Computed values

CuInGa (Pmmm) by r2SCAN -> colour parameter L* 89, CIELAB red-green coordinate a* -1, b* value 0.00, colour coordinate C* (CIELAB) 1
CsW3Cl9 (P-3) by r2SCAN+U+rVV10 -> W–Cl nearest-neighbor distance 2.41 Å, Cs–Cl nearest-neighbor distance 3.50 Å
melt-quenched amorphous Al₀.₅N₀.₅, point defect Agᵢ by HSE06 (remark: this method missed its lab check in oxides; a learned potential made the glass) -> standard deviation over sites of the vertical charge transition level above the VBM, charge +2 to +1 0.55 eV
ordered CaI₁.₅Cl₀.₅ (C2/m) by r2SCAN shifted to the HSE06 gap+SOC -> long-wavelength refractive index 1.86, electronic contribution to the dielectric constant 3.44, real part of the complex refractive index at 589 nm 1.90, birefringence Δn at long wavelengths 0.019, optical anisotropy Δn (589 nm) 0.022, Abbe number 26
CsMn(SCN)₃ (P2₁/c) by r2SCAN -> antiferromagnetic-to-paramagnetic transition temperature 35 K, mean-field ordering temperature 96 K, θCW -92 K, magnon bandwidth W 11 meV, maximum magnon velocity 7.0 km/s
Nb3Mo2C (P4/nmm), no spin by r2SCAN -> atomic volume 15.1 Å^3/atom
Tb₂Os₂Ge₂B (C2/m) by PBEsol -> modulus of elasticity in shear 60 GPa, Young's modulus 156 GPa
KScIn2Br6 (R-3) by r2SCAN+rVV10 shifted to the HSE06 gap -> no(589 nm) 2.09, RI at 589 nm (along c) 2.10
tetragonal AuI(001)/tetragonal BaSe₃(100) interface by r2SCAN+rVV10 with HSE06 band edges -> VBO (AuI − BaSe₃) 0.464 eV, CBO (AuI − BaSe₃) 0.708 eV
VCoNiPt (Pmmm) by r2SCAN -> intensity reflection coefficient at 450 nm 68 %, intensity reflection coefficient at 550 nm 70 %, intensity reflection coefficient at 633 nm 70 %, intensity reflection coefficient at 650 nm 69 %
La₂OSeF₂ (R3̄m), T = 300 K by r2SCAN -> median mean free path of heat-carrying phonons 17 nm, thermal-conductivity-weighted median phonon group velocity 2.4 km/s, median relaxation time τ of the heat carriers 7.4 ps
Ca₂YVO₆ (P2₁/c) by r2SCAN+SOC -> Eg (r2SCAN+SOC) 2.09 eV
Zr₃Fe₂Pd₂As₄ (Pm) by r2SCAN -> C11 183 GPa, C12 93.1 GPa, C13 72.5 GPa, C22 188 GPa, C23 91.3 GPa, C33 217 GPa
PdBiSb (P21/m) by r2SCAN+rVV10 -> mean Bader effective charge QB of Pd -0.58 e, mean Bader effective charge QB of Bi 0.28 e, mean Bader effective charge QB of Sb 0.30 e
Pd₁₄CuSn (Amm2) by r2SCAN -> Pd–Cu nearest-neighbor distance 2.72 Å, Pd–Sn nearest-neighbor distance 2.73 Å, distance between nearest palladium atoms 2.74 Å
SrGe₂P₂ (P4₂mc) by r2SCAN shifted to the HSE06 gap -> no(589 nm) 4.18, RI at 589 nm (along c) 3.86
SrRh2Ge2 (I4/mmm), (103) surface, ending in Rh over Ge by r2SCAN -> electron work function 3.77 eV
CaNi₄Ge₆ (I4̄2m), (001)-oriented surface, thickness t = 8.7 Å by r2SCAN -> nearest-neighbor distance averaged over all atoms 2.395 Å, separation of the film's two opposite outermost atomic planes 8.149 Å, min. internuclear distance 2.241 Å
La₄Ag₃In (R3̄m) by r2SCAN -> K0 53 GPa
K₂NaScI₆ (R3) by r2SCAN+rVV10 -> heat of formation -1.52 eV/atom
BaAl₂ZrO₆ (R32), P = 12 GPa by SevenNet-l3i5 (machine-learned potential) -> atomic volume 10.4 Å^3/atom
ZnPdTeO₆ (P3̄1c) by r2SCAN (remark: without LO-TO splitting) -> ω_max(Γ) 689 cm⁻¹
Ca4ZnO5 (I4) by r2SCAN -> computed min. direct gap 3.95 eV
Hf₃GeC₂ (P6₃/mmc), (202̄1)-oriented surface by r2SCAN -> surface energy γ 2.17 J/m^2